Computed values

Crystal & Symmetry & Functional & Result \\
\hline
LiSr2NS & P4/mmm & DFT-LDA & unit cell volume 98.15 Å³; number of atoms in the cell 5 \\
Rb$_{3}$GeSe$_{3}$ & C2/m, #12 & r2SCAN+rVV10 & unit cell volume (28 atoms) 951.2 Å³ \\
Zn2SnSiN4 & Pna21 & r2SCAN+rVV10 & unit cell volume 374.1 Å³; number of atoms in the cell 32 \\
K$_{3}$Nb$_{2}$Cl$_{15}$ & C2, #5 & r2SCAN+rVV10 & unit cell volume 1136 Å³; number of atoms in the cell 40; volume per atom 28.40 Å³ \\
GeF4 & Cmce & r2SCAN meta-GGA & unit cell volume (Z = 4) 243.2 Å³ \\
α-bismuth(III) selenide & - & r2SCANh & unit cell volume (hexagonal axes) 451.2 Å³; number of formula units Z 3; volume per atom 30.08 Å³ \\
Ti6N & P-31m & GFN1-xTB (tight binding) & unit cell volume (7 atoms) 109.1 Å³ \\
InGaSe2 & P3m1 & r2SCAN+D3(BJ) & unit cell volume 215.3 Å³; number of formula units Z 2; volume per atom 26.91 Å³ \\